LiNbO3-type MgTiO3 in R3c
functional: DFT-r2SCAN
unit-cell volume (hexagonal axes, 30 atoms): 305.4 Å³

rubidium manganese fluoride Rb3Mn4F12 in Im-3m, cubic
functional: DFT-r2SCAN
unit cell volume (Z = 2): 568.5 Å³
volume per atom: 14.96 Å³

In-Sn-Bi compound InSnBi in F-43m, cubic
functional: DFT-PBEsol
unit-cell volume: 391.5 Å³
number of formula units Z: 4
volume per atom: 32.62 Å³

Ba-Ga-Au compound BaGa3Au2 in P-3m1, trigonal
functional: DFT-PBEsol
unit-cell volume: 132.0 Å³
number of formula units Z: 1

cesium lithium cadmium fluoride Cs2LiCdF6 in Fm-3m, cubic
functional: DFT-r2SCAN
conventional cell volume: 652.5 Å³
number of atoms in the cell: 40
volume per atom: 16.31 Å³

silver ruthenium oxide AgRuO3 in Fd-3m, cubic
functional: DFT-r2SCAN
volume of the unit cell: 1030 Å³
number of formula units Z: 16
volume per atom: 12.88 Å³

Ba-Pd-Ag compound BaPdAg in C2/m, monoclinic
functional: DFT-r2SCAN
unit cell volume: 322.8 Å³
number of atoms in the cell: 12
volume per atom: 26.90 Å³

Sr8Be2GeSi5O16(BO3)4 in P2, monoclinic
functional: DFT-r2SCAN
volume of the unit cell: 596.6 Å³
number of formula units Z: 1
volume per atom: 12.43 Å³

PON in Pnma, orthorhombic
functional: DFT-HSE06
volume of the conventional unit cell (Z = 4): 162.5 Å³

hafnium niobium carbide HfNbC2 in R-3m, rhombohedral
functional: DFT-r2SCAN
volume of the unit cell (hexagonal axes): 141.7 Å³
number of formula units Z: 3
volume per atom: 11.81 Å³

Ca-Mg-Sn compound CaMg5Sn6 in C2/m, monoclinic
functional: DFT-r2SCAN
volume of the conventional unit cell: 601.7 Å³
number of formula units Z: 2

sodium zinc phosphide Na4ZnP2 in R-3m, rhombohedral
functional: DFT-PBEsol
cell volume V (hexagonal axes, 21 atoms): 517.9 Å³
volume per atom: 24.66 Å³

CuNi2Ti3(PO4)6 in P1, triclinic
functional: r²SCAN+U
conventional cell volume: 429.5 Å³
number of atoms in the cell: 36

Au-Ag compound Au3Ag in I4/mmm, tetragonal
functional: vdW-DF
unit cell volume (Z = 2): 154.6 Å³

Li4ZnN2 in R-3m
functional: PBEsol+U
volume of the unit cell (hexagonal axes): 210.5 Å³
number of formula units Z: 3
volume per atom: 10.02 Å³

SnSeS in Imma, orthorhombic
functional: PET-OMat-S (machine-learned potential)
unit cell volume (24 atoms): 625.0 Å³

titanium cadmium boride Ti3CdB5 in P-3m1, trigonal
functional: DFT-r2SCAN
unit cell volume (18 atoms): 186.1 Å³

Nb-Au compound NbAu3 in Pmmn, orthorhombic
functional: DFT-PBEsol
cell volume V (Z = 2): 135.7 Å³
volume per atom: 16.96 Å³

La-Sc-Pt-Ga compound La2ScPt3Ga4 in P-4m2, tetragonal
functional: DFT-r2SCAN
unit-cell volume: 203.7 Å³
number of formula units Z: 1

Al4Ge in I4/m
functional: mBEEF
unit-cell volume (Z = 2): 164.2 Å³
volume per atom: 16.42 Å³

Eu3Tl4Si6 in P-3m1
functional: PBE+U
unit cell volume (13 atoms): 338.0 Å³

mercury zinc selenide HgZn4Se5 in R3m, rhombohedral
functional: HSE06+D3
volume of the unit cell (hexagonal axes): 698.7 Å³
number of formula units Z: 3

C28H18Br4CuF2N2O2 in C2, monoclinic
functional: r²SCAN+rVV10
volume of the conventional unit cell (114 atoms): 1278 Å³

Mg-Cd-Tl compound Mg7Cd3Tl4 in R3, rhombohedral
functional: DFT-r2SCAN
conventional cell volume (hexagonal axes, 42 atoms): 978.2 Å³

InAl6P5As2 in Imm2
functional: PET-MAD-S 1.6 (machine-learned potential)
volume of the conventional unit cell (Z = 2): 612.7 Å³

Zn3NiO4 in Cmmm
functional: PBEsol+U
remark: not the ground state
unit cell volume (16 atoms): 144.7 Å³
volume per atom: 9.046 Å³

Sr2SeI2 in P-3m1, trigonal
functional: rVV10
unit cell volume (Z = 1): 193.9 Å³

Nb-W compound NbW7 in P4/mmm, tetragonal
functional: PET-OMAD-S (machine-learned potential)
volume of the conventional unit cell (Z = 1): 127.2 Å³

Pd-Ag compound Pd4Ag5 in I4/mmm, tetragonal
functional: DFT-PBEsol
unit cell volume (18 atoms): 281.3 Å³

indium nitride InN in P63/mmc, hexagonal
functional: r²SCAN+rVV10
conventional cell volume (4 atoms): 51.70 Å³

V2CS in R-3m, rhombohedral
functional: DFT-r2SCAN
cell volume V (hexagonal axes): 138.6 Å³
number of formula units Z: 3

cadmium phosphide Cd3P2 in Pn-3m, cubic
functional: r²SCAN+rVV10
volume of the conventional unit cell: 234.4 Å³
number of formula units Z: 2